PBE with harmonic transition-state theory and trapping gives H in Ir with 10000 ppm Ru at 480 °C and +0.75 GPa (remark: positive pressure is hydrostatic tension) a log10 of the permeability in mol/(m s Pa^½) of -16.17.